| Formula | Space group | Functional | Mean Bader effective charge Q_B of Ca [e] | Mean Bader effective charge Q_B of Pt [e] | Mean Bader effective charge Q_B of Sn [e] | Mean Bader effective charge Q_B of Si [e] |
|---|---|---|---|---|---|---|
| CaPt2SnSi | P4/nmm | r2SCAN | 1.46 | -1.49 | 0.42 | 1.10 |